{"compound": "Ag3CoF6", "space_group": "Immm", "method": "r2SCAN+U", "cobalt electric field gradient (Vzz) [×10²¹ V/m²]": -0.23, "ηQ(Co)": 0.90, "absolute value of eQV_zz/h at the cobalt nucleus [MHz]": 2.35, "highest-frequency Co NQR line [MHz]": 0.461}
{"compound": "HoRhSi", "space_group": "Pnma", "method": "r²SCAN", "rhodium electric field gradient (Vzz) [×10²¹ V/m²]": 4.97, "ηQ(Rh)": 0.43, "silicon electric field gradient (Vzz) [×10²¹ V/m²]": 1.66, "ηQ(Si)": 0.03}
{"compound": "IrMg4Pt3", "space_group": "#123", "method": "r²SCAN", "magnesium electric field gradient (Vzz) [×10²¹ V/m²]": -0.33, "ηQ(Mg)": 0.78, "absolute value of eQV_zz/h at the magnesium nucleus [MHz]": 1.58, "highest-frequency Mg NQR line [MHz]": 0.434}
{"compound": "As2AuOSr5", "space_group": "#36", "method": "r2SCAN+rVV10", "oxygen electric field gradient (Vzz) [×10²¹ V/m²]": -2.80, "ηQ(O)": 0.13, "absolute value of eQV_zz/h at the oxygen nucleus [MHz]": 1.73, "highest-frequency O NQR line [MHz]": 0.518}